Calculated properties

amorphous Fe67B17P16 by r²SCAN (remark: a learned potential made the glass; this method failed its lab check) → lattice thermal conductivity at 300 K 0.79 W/(m K)
glassy Fe-B-Ni (33 at.% B and 5 at.% Ni, balance Fe) by r²SCAN (remark: a learned potential made the glass; this method failed its lab check) → lattice thermal conductivity at 300 K 0.85 W/(m K)
amorphous Co80B13Hf7 by r²SCAN (remark: a learned potential made the glass; this method failed its lab check) → lattice thermal conductivity at 300 K 0.78 W/(m K)